Computed values

Task: estimate the r2SCAN result for SrCu2Si in R-3m, #166.
Answer: electric field gradient (EFG) V_zz at strontium nuclei -6.76 ×10²¹ V/m², quadrupole asymmetry parameter for strontium 0.00, magnitude of the Sr quadrupole coupling constant 49.8 MHz, highest-frequency Sr NQR line 8.31 MHz, electric field gradient (EFG) V_zz at copper nuclei 6.98 ×10²¹ V/m² and quadrupole asymmetry parameter for copper 0.00

Q: What does r2SCAN give for KZn(HSO4)(SO4)·2H2O in P1, #1?
A: The electric field gradient (EFG) V_zz at potassium nuclei is -1.91 ×10²¹ V/m², the quadrupole asymmetry parameter for potassium is 0.99, the magnitude of the K quadrupole coupling constant is 2.78 MHz, the highest-frequency K NQR line is 1.60 MHz, the electric field gradient (EFG) V_zz at zinc nuclei is 1.02 ×10²¹ V/m² and the quadrupole asymmetry parameter for zinc is 0.96.